Simulation summary

O5 Ta1 V1 in No. 107 was studied in DFT (PBE), where its volume of the conventional unit cell (14 atoms) equals 241.2 Å³. Cd6 O8 Rh1 in No. 225 was studied in r2SCAN meta-GGA, where its cell volume equals 807.0 Å³ and its number of atoms in the cell equals 60. PbCu2S2 in I4/mmm was studied in DFT (PBEsol), where its cell volume equals 172.6 Å³ and its number of atoms in the cell equals 10. Cu1 In1 Sc1 in No. 194 was studied in r2SCAN+SOC, where its conventional cell volume equals 112.1 Å³ and its number of atoms in the cell equals 6. Co1 Ir4 Pd3 Sr8 in No. 160 was studied in r2SCAN meta-GGA, where its conventional cell volume (hexagonal axes) equals 1588 Å³ and its number of formula units Z equals 3. Cd3 S1 Te3 Zn1 in No. 160 was studied in r2SCAN meta-GGA, where its unit cell volume (hexagonal axes, 24 atoms) equals 740.7 Å³. C8 I1 Rb1 in No. 44 was studied in rev-vdW-DF2, where its conventional cell volume equals 329.0 Å³ and its number of atoms in the cell equals 20. Mo2 Se5 Te1 V1 in No. 8 was studied in r2SCAN+D3(BJ), where its cell volume V (Z = 2) equals 383.2 Å³. Within MACE-MPA-0 (machine-learned potential), B1 Ga2 In1 N4 in No. 8 is found to have a conventional cell volume of 176.7 Å³, a number of formula units Z of 2 and a volume per atom of 11.04 Å³. Within r2SCAN meta-GGA, Au1 Ni2 Pt8 in No. 12 is found to have a cell volume V (22 atoms) of 326.0 Å³. B2 Mg1 Ru2 in No. 127 was studied in AM05, where its cell volume (Z = 2) equals 104.3 Å³. cotunnite-type BaCl₂ was studied in DFT (PBEsol), where its cell volume equals 340.6 Å³, its number of formula units Z equals 4 and its volume per atom equals 28.38 Å³. Within r2SCAN meta-GGA, B1 Cr1 Mo1 in No. 62 is found to have a unit-cell volume of 127.8 Å³, a number of atoms in the cell of 12 and a volume per atom of 10.65 Å³. Cl3 Si1 in No. 12 was studied in r2SCAN+rVV10, where its cell volume V (16 atoms) equals 452.0 Å³. Al3 Ga3 P2 Sb4 in No. 156 was studied in HSE06 hybrid DFT, where its cell volume V equals 314.6 Å³ and its number of atoms in the cell equals 12. Within DFT (PBEsol), Ge5 Pt4 Si3 in No. 215 is found to have a unit cell volume (12 atoms) of 206.7 Å³. Ba2Lu2O5 in C2/m was studied in DFT (PBEsol), where its cell volume equals 314.7 Å³, its number of formula units Z equals 2 and its volume per atom equals 17.48 Å³. Within r2SCAN meta-GGA, As4 Ga2 Ge1 Zn1 in No. 121 is found to have a unit cell volume (Z = 2) of 362.2 Å³. β-V₂O₅ was studied in DFT-LDA, where its cell volume (Z = 2) equals 151.2 Å³ and its volume per atom equals 10.80 Å³. Within PET-OMat-S (machine-learned potential), Al1 Ga1 S3 in No. 161 is found to have a cell volume V (hexagonal axes) of 543.4 Å³ and a number of formula units Z of 6. Within HSEsol, BaAg2As4 in I4/mmm is found to have a conventional cell volume (14 atoms) of 355.9 Å³ and a volume per atom of 25.42 Å³. Au2 U1 in No. 63 was studied in HSE06 hybrid DFT (remark: doubtful), where its cell volume equals 276.4 Å³, its number of formula units Z equals 4 and its volume per atom equals 23.03 Å³. Within r2SCAN meta-GGA, SrCoGe3 in I4mm is found to have a cell volume V (Z = 2) of 187.6 Å³. As1 Te1 in No. 225 was studied in PBEsol+SOC, where its unit cell volume (Z = 4) equals 200.4 Å³ and its volume per atom equals 25.05 Å³.